Compound, Symmetry, Theory, Electron population outside the atomic regions per formula unit
Ca₃Cu₆Ga₂, Im3̄m, r2SCAN, 0.20
VBe12, I4/mmm, r2SCAN, 13.26
Ca6GeSi2, Immm, r2SCAN, 0.77
Y12Fe6Ge, Im-3, r2SCAN, 0.83
Mg₆InGa₆, Immm, r2SCAN, 0.23
Zr₆ON₂, Pnnm, r2SCAN, 0.20
Ba₈Pt₃Au, R3̄m, r²SCAN+rVV10, 0.03
Zr8Ti, I4/mmm, r2SCAN, 0.02
Mg₄Zn₃Ga₄, P2/m, r2SCAN, 0.17
Ba7LaRh3, R3m, r²SCAN+rVV10, 0.36
Y₃CuO, Cmcm, r2SCAN, 0.13
Sr₁₂As₆N, R3̄, r²SCAN+rVV10, 0.35
Ca₂La₃Ge₃, P6₃/mcm, r2SCAN, 0.04
Ta2WBe2, P4/mbm, r2SCAN, 0.81
Y₁₂Co₆Ga, Im3̄, r2SCAN, 1.37
Sc₁₂Cu₆Sn, Im3̄, r2SCAN, 0.86
La₆Au₂N, P2₁/c, r2SCAN, 0.22